Within DFT-r2SCAN, NaNiH3 (Pm-3m, cubic) (remark: may be too low, without LO-TO splitting) is found to have a maximum phonon frequency of 1462 cm⁻¹.
CH4CsN3 (Pnma, orthorhombic) was studied in r2SCAN+rVV10, where its maximum phonon frequency equals 3444 cm⁻¹, its average phonon frequency equals 1069 cm⁻¹, its Debye temperature from the mean lattice vibrational frequency equals 2050 K, its width of the widest forbidden frequency range between phonon bands equals 1485 cm⁻¹, its zero-point energy correction equals 198.8 meV/atom and its mass-specific isochoric heat capacity at 298 K equals 0.531 J/g·K.
Within DFT-r2SCAN, Ca3Zn3Te2O12 garnet is found to have a maximum phonon frequency of 757 cm⁻¹, an average phonon frequency of 360 cm⁻¹, a Debye temperature from the mean lattice vibrational frequency of 690 K, a width of the widest forbidden frequency range between phonon bands of 39 cm⁻¹, a zero-point energy correction of 66.9 meV/atom and a mass-specific isochoric heat capacity at 298 K of 0.499 J/g·K.
Within r2SCAN+U, CuMgCoF6 (C2/c, monoclinic) is found to have a maximum phonon frequency of 580 cm⁻¹, a zone-center wavenumber ν_LO of the highest longitudinal mode of 580 cm⁻¹, an average phonon frequency of 286 cm⁻¹, a Debye temperature from the mean lattice vibrational frequency of 549 K, a width of the widest forbidden frequency range between phonon bands of 0 cm⁻¹ and a zero-point energy correction of 53.2 meV/atom.
Within DFT-r2SCAN, MgZnF4 (Pnc2, orthorhombic) is found to have a maximum phonon frequency of 580 cm⁻¹, a zone-center wavenumber ν_LO of the highest longitudinal mode of 580 cm⁻¹, an average phonon frequency of 292 cm⁻¹, a Debye temperature from the mean lattice vibrational frequency of 560 K, a width of the widest forbidden frequency range between phonon bands of 0 cm⁻¹ and a zero-point energy correction of 54.3 meV/atom.
Within DFT-r2SCAN, CuRuF6 (P-1) (remark: may be too low, without LO-TO splitting) is found to have a maximum phonon frequency of 643 cm⁻¹.
Within r2SCAN+rVV10, CdI2-type GeI2 (P-3m1, trigonal) is found to have a maximum phonon frequency of 188 cm⁻¹, a zone-center wavenumber ν_LO of the highest longitudinal mode of 187 cm⁻¹, an average phonon frequency of 81 cm⁻¹, a Debye temperature from the mean lattice vibrational frequency of 156 K, a width of the widest forbidden frequency range between phonon bands of 0 cm⁻¹ and a zero-point energy correction of 15.1 meV/atom.
Within r2SCAN+rVV10, SeO2 (P42/mbc, tetragonal) is found to have a maximum phonon frequency of 945 cm⁻¹, a zone-center wavenumber ν_LO of the highest longitudinal mode of 945 cm⁻¹, an average phonon frequency of 367 cm⁻¹, a Debye temperature from the mean lattice vibrational frequency of 704 K, a width of the widest forbidden frequency range between phonon bands of 130 cm⁻¹ and a zero-point energy correction of 68.2 meV/atom.
Within DFT-r2SCAN, spinel MgSc2Se4 (Fd-3m, cubic) is found to have a maximum phonon frequency of 320 cm⁻¹, a zone-center wavenumber ν_LO of the highest longitudinal mode of 320 cm⁻¹, an average phonon frequency of 170 cm⁻¹, a Debye temperature from the mean lattice vibrational frequency of 325 K, a width of the widest forbidden frequency range between phonon bands of 0 cm⁻¹ and a zero-point energy correction of 31.6 meV/atom.
Within DFT-r2SCAN, Mg2Ir5ZnB2 (P4/mbm, tetragonal) is found to have a maximum phonon frequency of 693 cm⁻¹, an average phonon frequency of 240 cm⁻¹, a Debye temperature from the mean lattice vibrational frequency of 461 K, a width of the widest forbidden frequency range between phonon bands of 61 cm⁻¹, a zero-point energy correction of 44.7 meV/atom and a mass-specific isochoric heat capacity at 298 K of 0.198 J/g·K.
NiCrO4 (Cmcm, orthorhombic) was studied in r2SCAN+U, where its maximum phonon frequency equals 1020 cm⁻¹, its zone-center wavenumber ν_LO of the highest longitudinal mode equals 1020 cm⁻¹, its average phonon frequency equals 419 cm⁻¹, its Debye temperature from the mean lattice vibrational frequency equals 805 K, its width of the widest forbidden frequency range between phonon bands equals 302 cm⁻¹ and its zero-point energy correction equals 78.0 meV/atom.
Within r2SCAN+rVV10, As4Se3 (R-3m) (remark: may be too low, without LO-TO splitting) is found to have a maximum phonon frequency of 285 cm⁻¹.
Within DFT-r2SCAN, AgBS2 (R3c, rhombohedral) is found to have a maximum phonon frequency of 970 cm⁻¹, a zone-center wavenumber ν_LO of the highest longitudinal mode of 970 cm⁻¹, an average phonon frequency of 316 cm⁻¹, a Debye temperature from the mean lattice vibrational frequency of 606 K, a width of the widest forbidden frequency range between phonon bands of 356 cm⁻¹ and a zero-point energy correction of 58.8 meV/atom.
Co(IO3)2 (P21, monoclinic) was studied in DFT-r2SCAN, where its maximum phonon frequency equals 799 cm⁻¹, its zone-center wavenumber ν_LO of the highest longitudinal mode equals 799 cm⁻¹, its average phonon frequency equals 334 cm⁻¹, its Debye temperature from the mean lattice vibrational frequency equals 640 K, its width of the widest forbidden frequency range between phonon bands equals 215 cm⁻¹ and its zero-point energy correction equals 62.1 meV/atom.
Ba2SrF8 (C2/m, monoclinic) was studied in DFT-r2SCAN, where its maximum phonon frequency equals 382 cm⁻¹, its zone-center wavenumber ν_LO of the highest longitudinal mode equals 377 cm⁻¹, its average phonon frequency equals 188 cm⁻¹, its Debye temperature from the mean lattice vibrational frequency equals 361 K, its width of the widest forbidden frequency range between phonon bands equals 45 cm⁻¹ and its zero-point energy correction equals 35.0 meV/atom.
Within DFT-r2SCAN, Na3POS3 (Cmc21) is found to have a maximum phonon frequency of 1059 cm⁻¹, a zone-center wavenumber ν_LO of the highest longitudinal mode of 1059 cm⁻¹, an average phonon frequency of 262 cm⁻¹, a Debye temperature from the mean lattice vibrational frequency of 503 K, a width of the widest forbidden frequency range between phonon bands of 405 cm⁻¹ and a zero-point energy correction of 48.7 meV/atom.
Within DFT-r2SCAN, SrNiOS (P4/nmm, tetragonal) is found to have a maximum phonon frequency of 487 cm⁻¹, a zone-center wavenumber ν_LO of the highest longitudinal mode of 429 cm⁻¹, an average phonon frequency of 215 cm⁻¹, a Debye temperature from the mean lattice vibrational frequency of 412 K, a width of the widest forbidden frequency range between phonon bands of 0 cm⁻¹ and a zero-point energy correction of 39.9 meV/atom.
Within DFT-r2SCAN, Ba3Y2F12 (P4/mbm, tetragonal) is found to have a maximum phonon frequency of 478 cm⁻¹, a zone-center wavenumber ν_LO of the highest longitudinal mode of 470 cm⁻¹, an average phonon frequency of 221 cm⁻¹, a Debye temperature from the mean lattice vibrational frequency of 424 K, a width of the widest forbidden frequency range between phonon bands of 0 cm⁻¹ and a zero-point energy correction of 41.1 meV/atom.
body-centered cubic Na was studied in DFT-r2SCAN, where its maximum phonon frequency equals 136 cm⁻¹, its average phonon frequency equals 90 cm⁻¹, its Debye temperature from the mean lattice vibrational frequency equals 172 K, its width of the widest forbidden frequency range between phonon bands equals 0 cm⁻¹, its zero-point energy correction equals 16.7 meV/atom and its mass-specific isochoric heat capacity at 298 K equals 1.07 J/g·K. Experiment gives it a Debye temperature of 158 K (low-temperature value).
Within r2SCAN+rVV10, In2Se3 (C2/m, monoclinic) is found to have a maximum phonon frequency of 220 cm⁻¹, a zone-center wavenumber ν_LO of the highest longitudinal mode of 219 cm⁻¹, an average phonon frequency of 122 cm⁻¹, a Debye temperature from the mean lattice vibrational frequency of 235 K, a width of the widest forbidden frequency range between phonon bands of 0 cm⁻¹ and a zero-point energy correction of 22.8 meV/atom.
ThSi2-type YSi2 (I41/amd, tetragonal) was studied in DFT-r2SCAN, where its maximum phonon frequency equals 427 cm⁻¹, its average phonon frequency equals 214 cm⁻¹, its Debye temperature from the mean lattice vibrational frequency equals 411 K, its width of the widest forbidden frequency range between phonon bands equals 0 cm⁻¹, its zero-point energy correction equals 39.8 meV/atom and its mass-specific isochoric heat capacity at 298 K equals 0.464 J/g·K.
M-TbTaO4 was studied in DFT-r2SCAN, where its maximum phonon frequency equals 838 cm⁻¹, its zone-center wavenumber ν_LO of the highest longitudinal mode equals 834 cm⁻¹, its average phonon frequency equals 361 cm⁻¹, its Debye temperature from the mean lattice vibrational frequency equals 692 K, its width of the widest forbidden frequency range between phonon bands equals 0 cm⁻¹ and its zero-point energy correction equals 67.1 meV/atom.
Within DFT-r2SCAN, K2PO3F (Pnma, orthorhombic) is found to have a maximum phonon frequency of 1231 cm⁻¹, a zone-center wavenumber ν_LO of the highest longitudinal mode of 1231 cm⁻¹, an average phonon frequency of 368 cm⁻¹, a Debye temperature from the mean lattice vibrational frequency of 705 K, a width of the widest forbidden frequency range between phonon bands of 272 cm⁻¹ and a zero-point energy correction of 68.4 meV/atom.
Within r2SCAN+rVV10, V2MoSe2S4 (P3m1) (remark: has imaginary modes; may be too low, without LO-TO splitting) is found to have a maximum phonon frequency of 435 cm⁻¹.